| formula | symmetry | functional | remark | result |
|---|---|---|---|---|
| TiPt6Al | P4/mmm, No. 123 | DFT (r2SCAN) | metallic, and in good metals electrons carry most of the heat | electronic heat conductivity λ_e at 300 K by the Wiedemann–Franz–Lorenz law 24 W m⁻¹ K⁻¹; Pugh ratio (K/G) 2.44; longitudinal sound velocity 4.74 km s⁻¹; speed of sound (transverse waves) 2.44 km s⁻¹; average speed of sound 2.73 km s⁻¹; Debye temperature (Θ_D) 331 K; κ_min 0.88 W m⁻¹ K⁻¹ |
| Cu8Si | I4/mmm | DFT (r2SCAN) | metallic, and in good metals electrons carry most of the heat | electronic heat conductivity λ_e at 300 K by the Wiedemann–Franz–Lorenz law 150 W m⁻¹ K⁻¹; Pugh ratio (K/G) 3.10; longitudinal sound velocity 5.25 km s⁻¹; speed of sound (transverse waves) 2.49 km s⁻¹; average speed of sound 2.81 km s⁻¹; Debye temperature (Θ_D) 370 K; κ_min 1.1 W m⁻¹ K⁻¹ |
| Ti5Ge3 | P63/mcm, No. 193 | DFT (r2SCAN) | metallic, and in good metals electrons carry most of the heat | electronic heat conductivity λ_e at 300 K by the Wiedemann–Franz–Lorenz law 13 W m⁻¹ K⁻¹; Pugh ratio (K/G) 1.58; longitudinal sound velocity 6.59 km s⁻¹; speed of sound (transverse waves) 3.87 km s⁻¹; average speed of sound 4.29 km s⁻¹; Debye temperature (Θ_D) 506 K; κ_min 1.3 W m⁻¹ K⁻¹ |
| Y4RuZn3 | P4/mmm | DFT (r2SCAN) | metallic, and in good metals electrons carry most of the heat | electronic heat conductivity λ_e at 300 K by the Wiedemann–Franz–Lorenz law 17 W m⁻¹ K⁻¹; Pugh ratio (K/G) 1.93; longitudinal sound velocity 4.50 km s⁻¹; speed of sound (transverse waves) 2.49 km s⁻¹; average speed of sound 2.78 km s⁻¹; Debye temperature (Θ_D) 295 K; κ_min 0.67 W m⁻¹ K⁻¹ |
| La2AsSe | R-3m | r2SCAN+rVV10 | metallic, and in good metals electrons carry most of the heat | Wiedemann–Franz estimate of the electron thermal conductivity in r2SCAN at 300 K 38 W m⁻¹ K⁻¹; Pugh ratio (K/G) 1.77; longitudinal sound velocity 4.55 km s⁻¹; speed of sound (transverse waves) 2.58 km s⁻¹; average speed of sound 2.87 km s⁻¹; Debye temperature (Θ_D) 279 K; κ_min 0.58 W m⁻¹ K⁻¹ |
| Ir2TiGa | I4/mmm | DFT (r2SCAN) | metallic, and in good metals electrons carry most of the heat | electronic heat conductivity λ_e at 300 K by the Wiedemann–Franz–Lorenz law 45 W m⁻¹ K⁻¹; Pugh ratio (K/G) 2.17; longitudinal sound velocity 5.29 km s⁻¹; speed of sound (transverse waves) 2.83 km s⁻¹; average speed of sound 3.16 km s⁻¹; Debye temperature (Θ_D) 387 K; κ_min 1.0 W m⁻¹ K⁻¹ |
| La2RhSi3 | P6/mmm, No. 191 | DFT (r2SCAN) | metallic, and in good metals electrons carry most of the heat | electronic heat conductivity λ_e at 300 K by the Wiedemann–Franz–Lorenz law 17 W m⁻¹ K⁻¹; Pugh ratio (K/G) 1.67; longitudinal sound velocity 5.51 km s⁻¹; speed of sound (transverse waves) 3.18 km s⁻¹; average speed of sound 3.53 km s⁻¹; Debye temperature (Θ_D) 377 K; κ_min 0.85 W m⁻¹ K⁻¹ |
| LaIr | Cmcm, No. 63 | DFT (r2SCAN) | metallic, and in good metals electrons carry most of the heat | electronic contribution to the thermal conductivity (WF law, PBEsol, 300 K) 23 W m⁻¹ K⁻¹; Pugh ratio (K/G) 4.01; longitudinal sound velocity 3.29 km s⁻¹; speed of sound (transverse waves) 1.42 km s⁻¹; average speed of sound 1.61 km s⁻¹; Debye temperature (Θ_D) 166 K; κ_min 0.41 W m⁻¹ K⁻¹ |